When GeSbI (R$\bar{3}$m, rhombohedral) is calculated with r2SCAN+D4, the volumetric mass density is 5.21 g/cc and the ΔE vs. competing phases is 115 meV per atom. We ran r2SCAN on In3Ga2B2Bi7 (R3m) and found that its volumetric mass density is 7.399 g/cc, its average nearest-neighbor distance is 2.641 Å, its lattice parameter along the a axis is 4.427 Å, its c-axis lattice parameter is 78.09 Å and its mean first-shell distance at the Bi site is 2.715 Å. We ran r2SCAN on Sn$_{3}$GePb$_{10}$ (R3m, rhombohedral) and found that its volumetric mass density is 7.583 g/cc, its average nearest-neighbor distance is 2.904 Å, its lattice parameter along the a axis is 4.788 Å, its c-axis lattice parameter is 82.73 Å and its Pb-site bond length averaged over the 4 nearest neighbours is 2.958 Å. We ran r2SCAN on Ta$_{3}$Os (Pm$\bar{3}$n, cubic) (uniaxial strain ε = +1.5% along [110]) and found that its volumetric mass density is 17.80 g/cc, its average nearest-neighbor distance is 2.645 Å, its minimum first-shell distance around Ta is 2.567 Å, its longest center-to-vertex distance in the Ta coordination polyhedron is 3.176 Å and its mean lateral strain ε$_{lat}$ is -0.482 %. When MnSn$_{3}$O$_{8}$ (P2/c, monoclinic) is calculated with r2SCAN+rVV10, the volumetric mass density is 6.76 g/cc, the ΔE vs. competing phases is 37 meV per atom and the E$_{coh}$ per atom is 5.00 eV atom⁻¹. When Sc2InS (P63/mmc) is calculated with r2SCAN, the volumetric mass density is 4.69 g/cc, the ΔE vs. competing phases is 14 meV per atom, the E$_{coh}$ per atom is 4.68 eV atom⁻¹ and the DOS at the Fermi level is 0.51 per eV per atom. We ran r2SCAN+rVV10 on amorphous In52Ga40Zn8 oxide (remark: a learned potential made the glass) and found that its gravimetric density is 6.158 g/cc, its Young's modulus is 105 GPa, its average cation coordination number is 5.01, its bond length averaged over all bonds is 2.046 Å and its energy of formation is -1.85 eV atom⁻¹. When Lu$_{3}$Cu$_{2}$FeO$_{7}$ (P3m1, trigonal) is calculated with r2SCAN+U, the volumetric mass density is 7.69 g/cc and the ΔE vs. competing phases is 36 meV per atom. We ran r2SCAN on AgZnGaSe$_{3}$ (Cc, monoclinic) and found that its volumetric mass density is 5.50 g/cc, its ΔE vs. competing phases is 19 meV per atom and its E$_{coh}$ per atom is 3.09 eV atom⁻¹. We ran r2SCAN on Li$_{7}$VAl$_{7}$Si$_{8}$ (F$\bar{4}$3m, cubic) and found that its volumetric mass density is 2.08 g/cc, its ΔE vs. competing phases is 137 meV per atom, its E$_{coh}$ per atom is 3.54 eV atom⁻¹ and its DOS at the Fermi level is 0.28 per eV per atom. We ran r2SCAN on GeNbO$_{4}$ (R$\bar{3}$m, rhombohedral) and found that its volumetric mass density is 5.22 g/cc, its ΔE vs. competing phases is 354 meV per atom, its E$_{coh}$ per atom is 5.63 eV atom⁻¹ and its DOS at the Fermi level is 0.22 per eV per atom. We ran r2SCAN+rVV10 on melt-quenched amorphous Se-Ge-Ga (30 at.% Ge and 15 at.% Ga, balance Se) (remark: a learned potential made the glass) and found that its specific mass is 4.67 g/cc. We ran PBEsol on Ti$_{5}$Co$_{6}$Ni$_{2}$Cu$_{2}$In$_{5}$ (I$\bar{4}$m2, tetragonal) and found that its volumetric mass density is 8.52 g/cc, its ΔE vs. competing phases is 20 meV per atom and its DOS at the Fermi level is 0.60 per eV per atom. When Ni2CoMoO6 (nickel cobalt molybdenum oxide) (Cc, no. 9) is calculated with r2SCAN+U, the volumetric mass density is 5.55 g/cc and the ΔE vs. competing phases is 57 meV per atom. When NaCdVO$_{4}$ (Cmcm, orthorhombic) is calculated with r2SCAN, the volumetric mass density is 4.44 g/cc, the ΔE vs. competing phases is -35 meV per atom and the E$_{coh}$ per atom is 4.80 eV atom⁻¹. We ran r2SCAN on ZrVF6 (Fm-3m) and found that its volumetric mass density is 3.15 g/cc, its ΔE vs. competing phases is 0 meV per atom and its E$_{coh}$ per atom is 5.62 eV atom⁻¹.